ZrCr2 (I4_1/amd) by DFT (r2SCAN) => CIELAB lightness 80, colour parameter a* -2, CIELAB yellow-blue coordinate b* 4, C* (CIELAB color) 4
BaNiGe (P213) by DFT (r2SCAN) => CIELAB lightness 79, colour parameter a* -2, CIELAB yellow-blue coordinate b* 10, C* (CIELAB color) 10
Nb2FeB2 (Cmmm) by DFT (r2SCAN) => CIELAB lightness 77, colour parameter a* 0.00, CIELAB yellow-blue coordinate b* 1, C* (CIELAB color) 1
Ba2FeInO6 (Fm-3m) by r²SCAN+U => CIELAB lightness 44, colour parameter a* 1, CIELAB yellow-blue coordinate b* -20, C* (CIELAB color) 20
Sc3AgAu2 (P-3m1) by DFT (r2SCAN) => CIELAB lightness 64, colour parameter a* 16, CIELAB yellow-blue coordinate b* 2, C* (CIELAB color) 16
Nb2VB6 (P6/mmm) by DFT (r2SCAN) => CIELAB lightness 84, colour parameter a* 0.00, CIELAB yellow-blue coordinate b* 11, C* (CIELAB color) 11
La4Pd2Au5 (P2/m) by DFT (r2SCAN) => CIELAB lightness 72, colour parameter a* 5, CIELAB yellow-blue coordinate b* 2, C* (CIELAB color) 6
Sc4Fe7Ge6 (Im-3m) by DFT (r2SCAN) => CIELAB lightness 76, colour parameter a* 0.00, CIELAB yellow-blue coordinate b* 7, C* (CIELAB color) 7